Calculated properties

* ZnWO4 (space group C2/c), holes: r2SCAN+SOC highest power factor over relaxation time (300 K) 12 ×10¹⁰ W/(m K² s), highest power factor over relaxation time (600 K) 25 ×10¹⁰ W/(m K² s), highest power factor over relaxation time (900 K) 35 ×10¹⁰ W/(m K² s)
* tetragonal magnesium palladium platinum silicide Mg2PdPt3Si4 (space group P-4m2): r²SCAN unscreened plasma energy of free electrons 5.13 eV, least unscreened plasma energy over polarisations 4.95 eV, lowest plasmon 18.98 eV, plasmonic quality −ε1/ε2 at 633 nm 0.33, sunlight absorbed by an opaque piece 35 %, daylight through a 10 nm film 29 %
* tetragonal intermetallic Fr2In3 (space group I4/mmm): r²SCAN states at the Fermi level per eV per atom of its element (In 5s) 0.021, states at the Fermi level per eV per atom of its element (In 5p) 0.071
* fluorite-type NbH2 (space group Fm-3m): r²SCAN bulk modulus 187 GPa